Computed values

GdOs2 (P63/mmc) | GGA-PBE | total spin moment 6.8 μB/formula unit
tetragonal Co2B (cobalt boride) (I4/mcm) | LDA (VWN) | total spin moment 1.50 μB/formula unit
HfMnSi (Pnma) | SCAN | total spin moment 0.00 μB/formula unit
orthorhombic LaFe2Al10 intermetallic (Cmcm) | r²SCAN | total spin moment 0.00 μB/formula unit
orthorhombic SrMnIrO6 (strontium manganese iridium oxide) (Pna2_1) | r²SCAN | total spin moment 0.00 μB/formula unit
Nb3Cr3C2N4 (P3m1) | HSE (remark: another spin order may be lower) | total spin moment 7.12 μB/formula unit
tetragonal Cs2UBr2Cl4 (I4/mmm) | r2SCAN+U | total spin moment 2.00 μB/formula unit
Al2SeO6 (P42/mnm) | r²SCAN | total spin moment 0.00 μB/formula unit
CaWO4 (I41/a) | r2SCAN+rVV10 | total spin moment 0.00 μB/formula unit
rhombohedral Sc6ReO12 (scandium rhenium oxide) (R-3) | r²SCAN (remark: the magnetic order is undecided) | total spin moment 1.00 μB/formula unit
Zr2Mn3Ga (R-3m) | r²SCAN | total spin moment 0.00 μB/formula unit
triclinic SiAsS (P-1) | r2SCAN+rVV10 | total spin moment 0.00 μB/formula unit